{"formula": "rhombohedral AuSn₂Te", "sg": "R3m, rhombohedral", "xc": "r2SCAN+rVV10", "Au 5d PDOS per atom integrated over occupied states": 9.6, "occupied Au 5d band centre relative to EF [eV]": -5.06, "Sn 5s PDOS per atom integrated over occupied states": 1.8, "occupied Sn 5s band centre relative to EF [eV]": -6.81, "Sn 5p PDOS per atom integrated over occupied states": 2.3, "occupied Sn 5p band centre relative to EF [eV]": -3.55}
{"formula": "rhombohedral Sc₄SnZn₃", "sg": "R-3m, rhombohedral", "xc": "r²SCAN", "Sn 5p PDOS per atom integrated over occupied states": 3.5, "occupied Sn 5p band centre relative to EF [eV]": -2.88}
{"formula": "monoclinic PSi₂Te₃Th₆", "sg": "C2/m, monoclinic", "xc": "r2SCAN+rVV10", "Th 6d PDOS per atom integrated over occupied states": 2.8, "occupied Th 6d band centre relative to EF [eV]": -2.84, "Th 5f PDOS per atom integrated over occupied states": 0.5, "occupied Th 5f band centre relative to EF [eV]": -1.90, "Si 3p PDOS per atom integrated over occupied states": 2.8, "occupied Si 3p band centre relative to EF [eV]": -2.15}
{"formula": "tetragonal FeIr₉V₂", "sg": "P4/mmm, tetragonal", "xc": "r²SCAN", "V 3d PDOS per atom integrated over occupied states": 3.8, "occupied V 3d band centre relative to EF [eV]": -2.62, "Fe 3d PDOS per atom integrated over occupied states": 6.4, "occupied Fe 3d band centre relative to EF [eV]": -3.66, "Ir 5d PDOS per atom integrated over occupied states": 7.9, "occupied Ir 5d band centre relative to EF [eV]": -3.62}
{"formula": "monoclinic SSe₃Sn₃", "sg": "P2₁/m, monoclinic", "xc": "r2SCAN+rVV10", "Sn 5s PDOS per atom integrated over occupied states": 1.6, "occupied Sn 5s band centre relative to EF [eV]": -6.63, "Sn 5p PDOS per atom integrated over occupied states": 1.9, "Se 4p PDOS per atom integrated over occupied states": 4.5, "occupied Se 4p band centre relative to EF [eV]": -3.01, "S 3p PDOS per atom integrated over occupied states": 4.6}
{"formula": "tetragonal Bi₄Mg₁₀Pt", "sg": "I4/m, tetragonal", "xc": "r2SCAN+rVV10", "Pt 5d PDOS per atom integrated over occupied states": 9.5, "centre of gravity of the occupied Pt 5d states with respect to the top of the valence band [eV]": -3.36, "Bi 6s PDOS per atom integrated over occupied states": 1.9, "centre of gravity of the occupied Bi 6s states with respect to the top of the valence band [eV]": -11.37, "Bi 6p PDOS per atom integrated over occupied states": 5.0, "centre of gravity of the occupied Bi 6p states with respect to the top of the valence band [eV]": -2.93}
{"formula": "orthorhombic HfSb₃Zr₂", "sg": "Cmcm, orthorhombic", "xc": "r²SCAN", "Sb 5p PDOS per atom integrated over occupied states": 3.5, "occupied Sb 5p band centre relative to EF [eV]": -3.00}
{"formula": "monoclinic Fe₄GeV", "sg": "C2/m, monoclinic", "xc": "r²SCAN", "Ge 4p PDOS per atom integrated over occupied states": 3.3, "occupied Ge 4p band centre relative to EF [eV]": -4.47}
{"formula": "monoclinic AsRaS₃", "sg": "P2₁/c, monoclinic", "xc": "r2SCAN+rVV10", "As 4s PDOS per atom integrated over occupied states": 1.4, "centre of gravity of the occupied As 4s states with respect to the top of the valence band [eV]": -12.28, "As 4p PDOS per atom integrated over occupied states": 2.9, "S 3p PDOS per atom integrated over occupied states": 4.8, "centre of gravity of the occupied S 3p states with respect to the top of the valence band [eV]": -1.62}
{"formula": "hexagonal Ga₃IrPd₂Zn₃", "sg": "P-62m, hexagonal", "xc": "r²SCAN", "Ir 5d PDOS per atom integrated over occupied states": 8.1, "occupied Ir 5d band centre relative to EF [eV]": -3.22, "Pd 4d PDOS per atom integrated over occupied states": 9.4, "occupied Pd 4d band centre relative to EF [eV]": -3.48, "Zn 3d PDOS per atom integrated over occupied states": 10, "occupied Zn 3d band centre relative to EF [eV]": -7.53}
{"formula": "monoclinic CaGe₂LaRh", "sg": "C2/m, monoclinic", "xc": "r²SCAN", "Ge 4s PDOS per atom integrated over occupied states": 1.4, "occupied Ge 4s band centre relative to EF [eV]": -8.41, "Ge 4p PDOS per atom integrated over occupied states": 3.2, "occupied Ge 4p band centre relative to EF [eV]": -2.29}
{"formula": "tetragonal Ga₃Pd₁₂W", "sg": "P4/mmm, tetragonal", "xc": "r²SCAN", "Ga 4p PDOS per atom integrated over occupied states": 2.0, "occupied Ga 4p band centre relative to EF [eV]": -3.79}
{"formula": "orthorhombic Ge₄Mo₃Sc₂", "sg": "Pnma, orthorhombic", "xc": "r²SCAN", "Ge 4p PDOS per atom integrated over occupied states": 2.9, "occupied Ge 4p band centre relative to EF [eV]": -3.77}
{"formula": "orthorhombic AsCrGeO", "sg": "Pmc2₁, orthorhombic", "xc": "r²SCAN", "As 4s PDOS per atom integrated over occupied states": 1.6, "occupied As 4s band centre relative to EF [eV]": -11.47, "As 4p PDOS per atom integrated over occupied states": 3.8, "occupied As 4p band centre relative to EF [eV]": -3.55, "O 2p PDOS per atom integrated over occupied states": 4.9, "occupied O 2p band centre relative to EF [eV]": -5.29}
{"formula": "monoclinic Mo₂Pt₂Rh₅", "sg": "C2/m, monoclinic", "xc": "r²SCAN", "Mo 4d PDOS per atom integrated over occupied states": 5.0, "occupied Mo 4d band centre relative to EF [eV]": -3.27, "Rh 4d PDOS per atom integrated over occupied states": 8.2, "occupied Rh 4d band centre relative to EF [eV]": -3.14, "Pt 5d PDOS per atom integrated over occupied states": 8.9, "occupied Pt 5d band centre relative to EF [eV]": -3.78}
{"formula": "KCoVCl6", "sg": "C2", "xc": "r2SCAN+U+rVV10", "Cl 3p PDOS per atom integrated over occupied states": 5.6, "centre of gravity of the occupied Cl 3p states with respect to the top of the valence band [eV]": -2.48}
{"formula": "orthorhombic NOPa", "sg": "Pnma, orthorhombic", "xc": "r²SCAN", "Pa 6d PDOS per atom integrated over occupied states": 1.7, "centre of gravity of the occupied Pa 6d states with respect to the top of the valence band [eV]": -3.58, "Pa 5f PDOS per atom integrated over occupied states": 1.5, "centre of gravity of the occupied Pa 5f states with respect to the top of the valence band [eV]": -1.78, "O 2p PDOS per atom integrated over occupied states": 4.6, "centre of gravity of the occupied O 2p states with respect to the top of the valence band [eV]": -3.45}
{"formula": "orthorhombic Al₃GaY₃", "sg": "Imm2, orthorhombic", "xc": "r²SCAN", "Y 4d PDOS per atom integrated over occupied states": 2.1, "occupied Y 4d band centre relative to EF [eV]": -1.66, "Ga 4s PDOS per atom integrated over occupied states": 1.0, "occupied Ga 4s band centre relative to EF [eV]": -7.01, "Ga 4p PDOS per atom integrated over occupied states": 2.3, "occupied Ga 4p band centre relative to EF [eV]": -2.70}
{"formula": "monoclinic Co₂LiN₃Sr₂", "sg": "C2/c, monoclinic", "xc": "r²SCAN", "Co 3d PDOS per atom integrated over occupied states": 7.5, "centre of gravity of the occupied Co 3d states with respect to the top of the valence band [eV]": -2.69, "N 2p PDOS per atom integrated over occupied states": 4.5, "centre of gravity of the occupied N 2p states with respect to the top of the valence band [eV]": -3.55}
{"formula": "tetragonal AgZn₃Zr₄", "sg": "P4/mmm, tetragonal", "xc": "r²SCAN", "Zr 4d PDOS per atom integrated over occupied states": 3.4, "occupied Zr 4d band centre relative to EF [eV]": -1.55, "Ag 4d PDOS per atom integrated over occupied states": 9.7, "occupied Ag 4d band centre relative to EF [eV]": -5.27, "Zn 3d PDOS per atom integrated over occupied states": 9.9, "occupied Zn 3d band centre relative to EF [eV]": -7.16}
{"formula": "triclinic CoMn₃Ni₂O₂₄P₆", "sg": "P1, triclinic", "xc": "r2SCAN+U", "P 3p PDOS per atom integrated over occupied states": 1.0, "centre of gravity of the occupied P 3p states with respect to the top of the valence band [eV]": -6.13, "O 2p PDOS per atom integrated over occupied states": 5.1, "centre of gravity of the occupied O 2p states with respect to the top of the valence band [eV]": -3.97}
{"formula": "tetragonal LaNi₂SbSn", "sg": "P4/nmm, tetragonal", "xc": "r²SCAN", "Sn 5s PDOS per atom integrated over occupied states": 1.4, "occupied Sn 5s band centre relative to EF [eV]": -7.85, "Sn 5p PDOS per atom integrated over occupied states": 2.8, "occupied Sn 5p band centre relative to EF [eV]": -3.27, "Sb 5s PDOS per atom integrated over occupied states": 1.5, "occupied Sb 5s band centre relative to EF [eV]": -10.08}
{"formula": "tetragonal Bi₂DyIO₄", "sg": "P4/mmm, tetragonal", "xc": "r²SCAN", "Dy 5d PDOS per atom integrated over occupied states": 1.1, "centre of gravity of the occupied Dy 5d states with respect to the top of the valence band [eV]": -3.36, "Bi 6s PDOS per atom integrated over occupied states": 1.7, "centre of gravity of the occupied Bi 6s states with respect to the top of the valence band [eV]": -8.68, "Bi 6p PDOS per atom integrated over occupied states": 1.5, "centre of gravity of the occupied Bi 6p states with respect to the top of the valence band [eV]": -3.76}
{"formula": "tetragonal AlB₂Ru₅Sc₂", "sg": "P4/mbm, tetragonal", "xc": "r²SCAN", "B 2p PDOS per atom integrated over occupied states": 2.4, "occupied B 2p band centre relative to EF [eV]": -3.87}
{"formula": "Ca2CeThAs4", "sg": "P2/m", "xc": "r2SCAN+rVV10", "Ce 5d PDOS per atom integrated over occupied states": 2.2, "Ce 4f PDOS per atom integrated over occupied states": 1.0, "centre of gravity of the occupied Ce 4f states with respect to the top of the valence band [eV]": -0.56, "Th 6d PDOS per atom integrated over occupied states": 2.5, "Th 5f PDOS per atom integrated over occupied states": 0.5, "centre of gravity of the occupied Th 5f states with respect to the top of the valence band [eV]": -0.86}
{"formula": "cubic TaV₄W", "sg": "F-43m, cubic", "xc": "r²SCAN", "Ta 5d PDOS per atom integrated over occupied states": 4.0, "occupied Ta 5d band centre relative to EF [eV]": -1.79, "V 3d PDOS per atom integrated over occupied states": 4.0, "occupied V 3d band centre relative to EF [eV]": -1.45, "W 5d PDOS per atom integrated over occupied states": 4.9, "occupied W 5d band centre relative to EF [eV]": -1.91}
{"formula": "cubic AlCoCuSc", "sg": "F-43m, cubic", "xc": "r²SCAN", "Al 3p PDOS per atom integrated over occupied states": 2.8, "occupied Al 3p band centre relative to EF [eV]": -3.05}
{"formula": "rhombohedral BiO₃Sb", "sg": "R-3, rhombohedral", "xc": "r2SCAN+rVV10", "Bi 6s PDOS per atom integrated over occupied states": 1.8, "centre of gravity of the occupied Bi 6s states with respect to the top of the valence band [eV]": -9.13, "Bi 6p PDOS per atom integrated over occupied states": 1.4, "centre of gravity of the occupied Bi 6p states with respect to the top of the valence band [eV]": -4.30, "Sb 5s PDOS per atom integrated over occupied states": 1.6, "centre of gravity of the occupied Sb 5s states with respect to the top of the valence band [eV]": -6.47}
{"formula": "CuCr2O6", "sg": "P-1", "xc": "r2SCAN+U", "Cu 3d PDOS per atom integrated over occupied states": 9.2, "centre of gravity of the occupied Cu 3d states with respect to the top of the valence band [eV]": -3.81, "Cr 3d PDOS per atom integrated over occupied states": 3.9, "centre of gravity of the occupied Cr 3d states with respect to the top of the valence band [eV]": -4.48, "O 2p PDOS per atom integrated over occupied states": 4.8, "centre of gravity of the occupied O 2p states with respect to the top of the valence band [eV]": -3.96}
{"formula": "tetragonal Bi₂Cu₂HfO₄S₂", "sg": "I4/mmm, tetragonal", "xc": "r²SCAN", "Hf 5d PDOS per atom integrated over occupied states": 1.5, "centre of gravity of the occupied Hf 5d states with respect to the top of the valence band [eV]": -5.71, "O 2p PDOS per atom integrated over occupied states": 4.9, "centre of gravity of the occupied O 2p states with respect to the top of the valence band [eV]": -4.85, "S 3p PDOS per atom integrated over occupied states": 4.9, "centre of gravity of the occupied S 3p states with respect to the top of the valence band [eV]": -3.85}
{"formula": "trigonal Br₉Rb₃Sb₂", "sg": "P-3m1, trigonal", "xc": "r2SCAN+rVV10", "Rb 4p PDOS per atom integrated over occupied states": 6.0, "centre of gravity of the occupied Rb 4p states with respect to the top of the valence band [eV]": -10.77, "Sb 5s PDOS per atom integrated over occupied states": 1.9, "centre of gravity of the occupied Sb 5s states with respect to the top of the valence band [eV]": -8.02, "Sb 5p PDOS per atom integrated over occupied states": 2.2, "Br 4p PDOS per atom integrated over occupied states": 5.5}
{"formula": "Rb2Co3AcF12", "sg": "R-3", "xc": "r2SCAN+U", "Rb 4p PDOS per atom integrated over occupied states": 6.0, "occupied Rb 4p band centre relative to EF [eV]": -9.07, "Co 3d PDOS per atom integrated over occupied states": 6.9, "occupied Co 3d band centre relative to EF [eV]": -3.59, "Ac 6d PDOS per atom integrated over occupied states": 0.8, "occupied Ac 6d band centre relative to EF [eV]": -4.36}